Al1 Fe1 Si1 [#107] was studied in DFT (r2SCAN) (remark: the magnetic order is undecided), where its total magnetic moment equals 0.00 μB/formula unit.
Within DFT (LDA), Ni1 Pd1 [#166] is found to have a total magnetic moment of 0.94 μB/formula unit.
Within r2SCAN+rVV10, K2 Pt1 Se2 [#71] is found to have a total magnetic moment of 0.00 μB/formula unit.
Within DFT-PBE, Ba1 Be2 P2 [#164] is found to have a total magnetic moment of 0.00 μB/formula unit.
Within r2SCAN+rVV10, Hg2 Mg1 Se4 Zn1 [#121] is found to have a total magnetic moment of 0.00 μB/formula unit.
CaFe2ScN3 [R3m] was studied in DFT (r2SCAN), where its total magnetic moment equals 0.00 μB/formula unit.
Within DFT (r2SCAN), Ag1 In2 Mn1 S4 [#121] (remark: another spin order may be lower) is found to have a total magnetic moment of 4.33 μB/formula unit.
Within DFT (r2SCAN), Bi1 F4 K1 [#123] is found to have a total magnetic moment of 0.00 μB/formula unit.
Within vdW-DF-cx, Br4 Pb1 Ra1 [#166] is found to have a total magnetic moment of 0.00 μB/formula unit.
Br3 Np1 [#176] was studied in HSE06+SOC (remark: other calculations of this phase find no net moment), where its total magnetic moment equals 3.68 μB/formula unit.
Within r2SCAN+rVV10, As1 Cu2 F1 [#194] is found to have a total magnetic moment of 0.00 μB/formula unit.
In1 N1 Sc1 Zr1 [#186] was studied in DFT (r2SCAN), where its total magnetic moment equals 0.00 μB/formula unit.